Compound & Symmetry & Case & Functional & Remark & Cleaving energy [J/m^2] \\
\hline
epsilon-InSe & P$\bar{6}$m2 & two-dimensional (2D) nanosheet, 3 layers & PET-MAD-S 1.6+D3(BJ) (machine-learned potential) & - & 0.30 \\
CuSnO$_2$ & P4mm & two-dimensional (2D) nanosheet, 3 layers & PBE+D3(BJ) & - & 0.39 \\
Ge$_2$Sb$_2$Se$_5$ & P$\bar{3}$m1 & two-dimensional (2D) nanosheet, 1 layer & rev-vdW-DF2 & - & 0.32 \\
Pt$_2$S$_2$SeTe & P3m1 & two-dimensional (2D) nanosheet, 3 layers & PBE+D3(BJ) & - & 0.77 \\
HfSnS$_4$ & C2/m & two-dimensional (2D) nanosheet, 2 layers & PBE+D3(BJ) & - & 0.36 \\
W2Se3Te & C2/m & sheet, 2 layers & PBE+D3(BJ) & - & 0.59 \\
GeTiO$_3$ & R$\bar{3}$ & two-dimensional (2D) nanosheet, 1 layer & rev-vdW-DF2 & - & 0.18 \\
3R-MoS$_2$ & R3m & two-dimensional (2D) nanosheet, 2 layers & SevenNet-0+D3(BJ) (machine-learned potential) & - & 0.51 \\
SnSSe & P3m1 & two-dimensional (2D) nanosheet, 1 layer & DFT-LDA & - & 0.20 \\
CrMn$_2$O$_6$ & Cmce & two-dimensional (2D) nanosheet, 2 layers & PBE+D3(BJ) & - & 0.27 \\
Hf$_2$TiSe$_3$Te$_3$ & Cm & two-dimensional (2D) nanosheet, 2 layers & PBE+D3(BJ) & - & 0.51 \\
HfSnS$_2$Se$_2$ & P2/m & two-dimensional (2D) nanosheet, 4 layers & PET-OMAD-S+D3(BJ) (machine-learned potential) & - & 0.61 \\
As & Cmce & sheet, 4 layers & PBE+D3(BJ) & - & 0.67 \\
alpha-SnO & P4/nmm & sheet, 3 layers & rev-vdW-DF2 & - & 0.42 \\
VTaTe$_4$ & P2/m & two-dimensional (2D) nanosheet, 2 layers & PBE+D3(BJ) & - & 0.62 \\
Pt$_3$Se$_4$Te$_2$ & P3m1 & two-dimensional (2D) nanosheet, 2 layers & PBE+D3(BJ) & - & 0.81 \\
CrSiTe$_3$ & R$\bar{3}$ & two-dimensional (2D) nanosheet, 2 layers & r²SCAN+rVV10 & - & 0.29 \\
LiOH & P4/nmm & two-dimensional (2D) nanosheet, 1 layer & PBE+D3(BJ) & - & 0.43 \\
AgP$_2$SbSe$_6$ & C2 & two-dimensional (2D) nanosheet, 2 layers & PBE+D3(BJ) & - & 0.32 \\
BAs & P$\bar{6}$m2 & two-dimensional (2D) nanosheet, 3 layers & DFT-LDA & - & 0.16 \\
BN & P$\bar{6}$m2 & two-dimensional (2D) nanosheet, 2 layers & revPBE & doubtful: it includes the strain energy of another functional's geometry & -0.23 \\
Ga$_2$TeSe & P6$_3$mc & two-dimensional (2D) nanosheet, 2 layers & r²SCAN+D3(BJ) & - & 0.27 \\
4H-GaSe & - & two-dimensional (2D) nanosheet, 1 layer & SevenNet-l3i5+D3(BJ) (machine-learned potential) & - & 0.31 \\
In$_2$S$_3$ & R$\bar{3}$m & two-dimensional (2D) nanosheet, 1 layer & DFT-LDA & - & 0.18 \\
rhombohedral graphite (C) & R-3m & sheet, 3 layers & AIREBO (force field) & doubtful: it includes the strain energy of another functional's geometry & 0.32 \\
HfSSe & P-3m1 & sheet, 2 layers & PBE+D3(BJ) & - & 0.43 \\
Pt$_2$SSe$_3$ & Cm & two-dimensional (2D) nanosheet, 1 layer & r²SCAN+D3(BJ) & - & 0.43 \\
BiSbSe$_2$Te & P2/m & two-dimensional (2D) nanosheet, 2 layers & PBE+D3(BJ) & - & 0.41 \\
Sb$_4$SSe$_2$Te$_3$ & Cm & two-dimensional (2D) nanosheet, 1 layer & PBE+D3(BJ) & - & 0.44 \\
3R-NbS$_2$ & - & two-dimensional (2D) nanosheet, 3 layers & PBE+D3(BJ) & - & 0.58 \\
MgAl$_2$H$_8$ & P$\bar{3}$m1 & two-dimensional (2D) nanosheet, 2 layers & PBEsol+D3(BJ) & - & 0.51 \\
MoReS$_4$ & Pmma & two-dimensional (2D) nanosheet, 1 layer & rev-vdW-DF2 & - & 0.53 \\